First-principles data

Q: What does r²SCAN give for FeAsP in No. 31 (300 K)?
A: The lattice thermal conductivity (a) is 46 W/(m K), the lattice thermal conductivity (b) is 29 W/(m K) and the lattice thermal conductivity (c) is 37 W/(m K).

Q: What does r²SCAN give for an Y2Ir3Si5(110) slab in No. 72 (Si termination above 2 Ir)?
A: The work function is 4.82 eV.

Q: What does r²SCAN+U give for Cs2RbPu3F12 in No. 166?
A: The other spins edge below the valence band top is 4.09 eV and the other spins edge above the conduction band bottom is 0.28 eV.

Task: estimate the r²SCAN result for Nb3Te4 in C2/m.
Answer: elastic constant (C46) 9.4 GPa

Task: estimate the GGA-PBEsol result for Hf3CN2 in No. 139.
Answer: bulk modulus 271 GPa

Q: What does r²SCAN+rVV10 give for Ba2SrAl2As4 in No. 12 (600 K)?
A: The median free path (heat carriers) is 12 nm, the median speed (heat carriers) is 2.0 km/s and the median lifetime (heat carriers) is 5.5 ps.

Q: What does r²SCAN give for La2Cu6P5 in I4/mmm?
A: The elastic constant (C11) is 207 GPa, the elastic constant (C12) is 46.5 GPa, the elastic constant (C13) is 83.5 GPa, the elastic constant (C33) is 124 GPa, the elastic constant (C44) is 36.4 GPa and the elastic constant (C66) is 45.8 GPa.

Q: What does r²SCAN+rVV10 give for AmScSb in No. 129?
A: The volume is 27.4 Å³/atom.

Q: What does r²SCAN+U give for LiFeF5 in No. 15?
A: The electrons per atom (filled shells, Fe 3d) is 5.4, the band centre from the valence band top (filled shells, Fe 3d) is -5.25 eV, the electrons per atom (filled shells, F 2p) is 5.6 and the band centre from the valence band top (filled shells, F 2p) is -2.09 eV.

Q: What does r²SCAN give for an AuNbS2(10-11) slab in No. 187 (half a plane of S termination above S and Nb)?
A: The work function is 5.31 eV.

Q: What does r²SCAN give for Na2Ca2WO6 in No. 12?
A: The formation energy is -2.62 eV/atom.

Q: What does r²SCAN give for ordered Ta0.5Nb0.5O2 in No. 12?
A: The bulk modulus is 188 GPa.

Q: What does r²SCAN give for BaPd2In3 in No. 191?
A: The bulk modulus is 70 GPa.

Task: estimate the r²SCAN result for BaAg2SnF8 in No. 10.
Answer: static dielectric constant 8.4

Q: What does HSE give for Cs2CaSnBr6 in Fm-3m?
A: The calculated band gap is 3.87 eV.

Task: estimate the GGA-PBEsol result for Zr3W2 in I4/mmm.
Answer: volume 19.1 Å³/atom

Task: estimate the r²SCAN result for UTeF in No. 187.
Answer: field gradient Vzz (Te) 7.19 ×10²¹ V/m², field gradient's asymmetry (Te) 0.13, field gradient Vzz (F) -5.99 ×10²¹ V/m² and field gradient's asymmetry (F) 0.02

Task: estimate the r²SCAN with HSE06 band edges result for the lanthanum vacancy in La3GaO6 in No. 36 (Wyckoff position 8b at (0.19, 0.39, 0.04)).
Answer: unpaired electrons (charge +3) 0.00, unpaired electrons (charge +2) 1, unpaired electrons (charge +1) 0.00, unpaired electrons (charge 0) 1, unpaired electrons (charge -1) 0.00 and unpaired electrons (charge -3) 0.00

Task: estimate the r²SCAN with HSE06 band edges result for antisite aluminum on the sulfur sublattice in BaAl4S7 in No. 31 (Wyckoff position 4b at (0.25, 0.17, 0.03)) (remark: further charges may be stable).
Answer: transition level above valence band (+3/+1) 1.53 eV, transition level below conduction band (+3/+1) 2.62 eV, transition level above valence band (+1/0) 2.44 eV, transition level below conduction band (+1/0) 1.71 eV, transition level above valence band (0/-1) 2.50 eV and transition level below conduction band (0/-1) 1.65 eV

Task: estimate the r²SCAN+rVV10 result for CsLa2CuSe4 in Cmcm (at 300 K).
Answer: cubic forces at classical thermal displacements percent of harmonic 22, four phonon percent of heat carrying phonons scattering 11 and tunnelling percent of conductivity 8

Q: What does r²SCAN give for CaAs3 in No. 2?
A: The elastic constant (C44) is 28.4 GPa, the elastic constant (C55) is 31.4 GPa, the elastic constant (C66) is 29.6 GPa, the elastic constant (C14) is 2.8 GPa, the elastic constant (C15) is -6.0 GPa and the elastic constant (C16) is -4.5 GPa.

Q: What does r²SCAN give for Ti3Al5 in No. 123?
A: The plasma frequency is 2.76 eV, the rms Fermi velocity is 2.73 ×10⁵ m/s, the resistivity times mean free path is 19.6 ×10⁻¹⁶ Ω m², the lowest plasma frequency is 2.28 eV, the highest plasma frequency is 2.97 eV and the resistivity times mean free path along best axis is 17.3 ×10⁻¹⁶ Ω m².

Task: estimate the HSE result for the (11-20) surface of MgS in R3m (ending in MgS over MgS, from the bulk band edges).
Answer: surface ionization energy 7.21 eV

Q: What does r²SCAN with HSE06 band edges give for substitutional aluminum on the silicon site in coesite (silica) in No. 15 (8f lattice site located at 0.22, 0.41, 0.46) (remark: further charges may be stable)?
A: The emission width at 300 K (electron capture at charge 0) is 0.88 eV.